With r2SCAN+rVV10, we obtain for MoTeSe [R3m] (300 K) a median group speed of heat-carrying modes in the direction of best heat conduction of 2.2 km s⁻¹ and a median relaxation time of heat-carrying phonons along the highest-κ direction of 30 ps.
With r²SCAN, we obtain for NiAuAl2 [P4/mmm] an EFG tensor eigenvalue V_zz for Ni of 0.49 ×10²¹ V/m², an EFG asymmetry (Ni) of 0.00, a magnitude of C_Q(Ni) of 1.90 MHz, a highest nuclear quadrupole resonance frequency of nickel of 0.951 MHz, an EFG tensor eigenvalue V_zz for Al of 0.47 ×10²¹ V/m² and an EFG asymmetry (Al) of 0.00.
With MACE-MPA-0 (machine-learned potential), we obtain for BaMg₂Co [Cmcm] a cell volume per atom of 26.4 Å³ per atom.
Calculations on Ca2CoSi [R3m] with r2SCAN+rVV10 yield a mean Bader charge on calcium atoms of 1.01 e, a mean Bader charge on cobalt atoms of -1.25 e and a mean Bader charge on silicon atoms of -0.77 e.
Calculations on Ca2Pt4Al3Si [P-4m2] with r²SCAN yield a bulk elastic modulus of 124 GPa.
Calculations on SmAsO4 [I41/amd] with r²SCAN yield a root-mean-square displacement of samarium along the c axis at 298 K of 0.058 Å, an rms vibrational amplitude of samarium in a direction perpendicular to c at 298 K of 0.071 Å, a root-mean-square displacement of arsenic along the c axis at 298 K of 0.055 Å, an rms vibrational amplitude of arsenic in a direction perpendicular to c at 298 K of 0.070 Å, a root-mean-square displacement of oxygen along the c axis at 298 K of 0.078 Å and an rms vibrational amplitude of oxygen in a direction perpendicular to c at 298 K of 0.101 Å.
Calculations on Ca₃Mg₂In₉ [Immm] with r²SCAN yield a real part of the relative permittivity at 633 nm of -3.2 and an ε″(633 nm) of 33.
With r2SCAN with HSE06 band edges, we obtain for F substituting for O in Mg₂HfO₄ [C2/m] (4i site at (0.16, 0, 0.32), under the growth conditions most favorable for the defect) (remark: further charges may be stable) a defect formation energy at the valence band maximum (q = +1) of -3.99 eV and a defect formation energy at the valence band maximum (q = -1) of 7.02 eV.